Quantum ESPRESSO (B86bPBE-XDM) predicts that SiH2I(CN) has a lattice energy (U) of 69.7 kJ mol⁻¹ and a mole volume of 64.9 cm³/mol. r2SCAN+D4 predicts that GeCl4 (P21/c) has a crystal lattice energy of 45.4 kJ mol⁻¹.